Crystal & Space group & Functional & Remark & Result \\
\hline
Zr₈Co₃Au & C222, orthorhombic & r²SCAN & - & E_above_hull 74 meV/atom; E_coh 5.47 eV atom⁻¹; DOS at the Fermi level 1.13 per eV per atom; unrenormalised electronic heat capacity coefficient 32.0 mJ/(mol K²); volumetric mass density 7.95 g/cc; formation energy with SOC -0.223 eV atom⁻¹ \\
Y₂NiPtSi₄ & Amm2, orthorhombic & r²SCAN & - & E_above_hull 11 meV/atom; E_coh 5.61 eV atom⁻¹; DOS at the Fermi level 0.34 per eV per atom; unrenormalised electronic heat capacity coefficient 6.40 mJ/(mol K²); volumetric mass density 6.61 g/cc; formation energy with SOC -0.948 eV atom⁻¹ \\
La₂Pt₄In₃Ge & P4̄m2, tetragonal & r²SCAN & - & E_above_hull 90 meV/atom; E_coh 5.04 eV atom⁻¹; DOS at the Fermi level 0.55 per eV per atom; unrenormalised electronic heat capacity coefficient 13.0 mJ/(mol K²); volumetric mass density 11.05 g/cc; formation energy with SOC -0.850 eV atom⁻¹ \\
Cs₄RbAu₂H & C2/m, monoclinic & r²SCAN & - & E_above_hull 49 meV/atom; E_coh 1.79 eV atom⁻¹; DOS at the Fermi level 0.56 per eV per atom; unrenormalised electronic heat capacity coefficient 10.56 mJ/(mol K²); volumetric mass density 4.17 g/cc; formation energy with SOC -0.183 eV atom⁻¹ \\
SmPuSbI2 & P3m1 & r2SCAN+rVV10 & 4f levels left out & E_above_hull 5 meV/atom; DOS at the Fermi level 0.47 per eV per atom; unrenormalised electronic heat capacity coefficient 5.50 mJ/(mol K²); volumetric mass density 7.06 g/cc; net magnetisation without the 4f contribution 5.71 μB per formula unit \\
Zr3AgO & Pm-3m & r²SCAN & - & E_above_hull 128 meV/atom; E_coh 5.67 eV atom⁻¹; DOS at the Fermi level 0.76 per eV per atom; unrenormalised electronic heat capacity coefficient 8.95 mJ/(mol K²); volumetric mass density 7.50 g/cc \\
La₁₄InSn & P4/mmm, tetragonal & r²SCAN & - & E_above_hull 16 meV/atom; E_coh 4.01 eV atom⁻¹; DOS at the Fermi level 1.05 per eV per atom; unrenormalised electronic heat capacity coefficient 39.7 mJ/(mol K²); volumetric mass density 6.46 g/cc; formation energy with SOC -0.220 eV atom⁻¹ \\
LaMg₈Ni₄ & I4/mmm, tetragonal & r²SCAN & - & E_above_hull 72 meV/atom; E_coh 2.86 eV atom⁻¹; DOS at the Fermi level 0.63 per eV per atom; unrenormalised electronic heat capacity coefficient 19.4 mJ/(mol K²); volumetric mass density 4.05 g/cc \\